{"formula": "NaSn3", "sg": "Pm-3m", "xc": "PBEsol", "unit-cell volume (4 atoms) [Å³]": 102.5}